orthorhombic In$_{5}$As$_{3}$S$_{3}$ (Pmm2)
functional: r²SCAN
formation energy: -0.52 eV per atom

tetragonal MgCoGa (I4mm)
functional: HISS
remark: doubtful
volume: 15.5 Å³ per atom

Dy(OH)2Cl (P21/m)
functional: r2SCAN and r2SCAN+rVV10
electronic permittivity: 3.36
ionic permittivity: 6.41
refractive index: 1.83
birefringence: 0.058
reflectance below the gap: 0.086
electronic polarisability: 7.25 Å³ per formula unit

orthorhombic CaIn$_{2}$S$_{4}$ (calcium indium sulfide) (Imma)
functional: r²SCAN
elastic constant (C44): 33.9 GPa
elastic constant (C55): 29.0 GPa
elastic constant (C66): 13.8 GPa

hexagonal Nb$_{4}$InC$_{3}$ (P6$_{3}$/mmc)
functional: r²SCAN
permittivity at 633 nm (ε1): 14
permittivity at 633 nm (ε2): 32

72HfO$_{2}$–22Al$_{2}$O$_{3}$–6.1ZrO$_{2}$ glass (mol%)
functional: r2SCAN+rVV10
remark: a learned potential made the glass
harmonic heat capacity (100 K): 0.128 J/(g K)
harmonic heat capacity (150 K): 0.200 J/(g K)
harmonic heat capacity (200 K): 0.260 J/(g K)
harmonic heat capacity (250 K): 0.306 J/(g K)
harmonic heat capacity (300 K): 0.341 J/(g K)
harmonic heat capacity (400 K): 0.387 J/(g K)

monoclinic BiAs$_{3}$Se$_{6}$ (P2$_{1}$/m)
functional: r2SCAN+rVV10
mean on site force constant (Bi): 87 N/m
mean on site force constant (As): 102 N/m
mean on site force constant (Se): 87 N/m

Mn2FeGaO6 (P1)
functional: r2SCAN+U
remark: without LO-TO splitting
highest zone-center phonon frequency: 645 cm⁻¹